First-principles data

- Cu5Ga (Cmmm): r2SCAN meta-GGA wavenumber of the lowest-lying optical phonon at the Brillouin zone centre (negative if imaginary) 140.0 1/cm
- K3LiIrO4 (C2/c), 193Ir Mössbauer spectrum: r2SCAN meta-GGA Ir isomer shift δ (vs. Ir metal) 1.87 mm/s
- Sr5MgO6 (C2/m), (100) biaxial strain, ε_∥ = +3%, ε_⊥ = 0: r2SCAN+D3(BJ)-ATM wavenumber of the lowest-lying optical phonon at the Brillouin zone centre (negative if imaginary) -137.9 1/cm, mean clamped-ion dielectric constant 3.527, polarization-averaged long-wavelength refractive index 1.878
- Sr2Zr7O16 (R-3), Li on Sr's site, in the growth that favours it most: r2SCAN with HSE06 band edges formation energy in the +2 charge state with the Fermi level at the valence band maximum -0.27 eV, formation energy in the +1 charge state with the Fermi level at the valence band maximum 0.71 eV, formation energy in the -1 charge state with the Fermi level at the valence band maximum 3.33 eV
- KEuO2 (P6_3/mmc), 151Eu Mössbauer spectrum: r2SCAN meta-GGA Eu isomer shift δ (vs. EuF3) 1.5 mm/s
- La3Si2 (P4/mbm): optB88-vdW heat of formation -0.6 eV per atom
- Cd3BeO4 (Pmn2_1): r2SCAN meta-GGA shear modulus of elasticity 30.9 GPa, Young's modulus 85.8 GPa, Poisson's ratio ν 0.39, theoretical density 6.46 g/cm³, inverse volume compressibility 129 GPa, elastic anisotropy (universal index) 0.16
- amorphous Al62Si31Hf7 oxide: r2SCAN with HSE06's shift (remark: a learned potential made the glass) calculated Tauc gap 6.107 eV, real part of the refractive index at 633 nm 1.648
- Co7Rh (Fm-3m): r2SCAN meta-GGA largest local moment 2.03 μB, volume magnetization μ_0M 1.81 T, spin polarization ratio at the Fermi energy (absolute value) 58 %, magnetic energy difference ΔE = E_other − E_FM (lowest-energy other order) 153 meV per magnetic atom
- AlCrF5 (Immm): r2SCAN+U V_zz(Al) 0.86 ×10²¹ V/m², η_Q(Al) 0.02, Al quadrupolar coupling constant C_Q (absolute value) 3.06 MHz, frequency of the uppermost Al NQR line 0.919 MHz, V_zz(Cr) 7.36 ×10²¹ V/m², η_Q(Cr) 0.33
- Tl2Cu2S3 (Pnma): r2SCAN meta-GGA mean Bader effective charge Q_B of Tl 0.74 e, mean Bader effective charge Q_B of Cu 0.52 e, mean Bader effective charge Q_B of S -0.84 e
- CuCoP (P4/nmm): DFT (PBEsol) (remark: without LO-TO splitting) highest Γ-point phonon frequency 435 1/cm